| Crystal | Symmetry | Functional | Optical dielectric constant (real part, 633 nm) | ε2 at 633 nm |
|---|---|---|---|---|
| SrPdZn4 | Pmma | r²SCAN | -12 | 10 |
| Ta4Nb3Re | P4/mmm | r²SCAN | -1.5 | 18 |
| PtAu2Sb6 | P-31m | r2SCAN+rVV10 | -9.2 | 32 |
| Ti3Ir2Zn | P4/mmm | r²SCAN | 0.48 | 20 |
| Zr2Ir4Zn3 | C2/m | r²SCAN | 6.3 | 21 |
| Ca2AgAl7 | P-4m2 | r²SCAN | 4.1 | 30 |
| Zr6RuN4 | Cmcm | r²SCAN | -6.4 | 17 |
| BaZn3Sb3 | R-3 | r2SCAN+rVV10 | 9.9 | 5.9 |
| Nb2RhSe6 | C2/m | r2SCAN+rVV10 | 9.7 | 11 |
| Na4Pb | I4/m | r²SCAN | -2.8 | 11 |
| ordered Hf0.5Zr1.5Si | Fmm2 | r²SCAN | 3.4 | 19 |
| Sr4Ir2Zn3 | C2/m | r²SCAN | -2.5 | 11 |
| ordered YZnGe0.5Si0.5 | Pmmn | r²SCAN | 9.6 | 19 |
| V2PtC | P6_3/mmc | r²SCAN | -6.9 | 40 |
| RhPt2Zn | Cmmm | r²SCAN | -16 | 20 |
| SrPdGe2 | Cmcm | r²SCAN | -2.3 | 10 |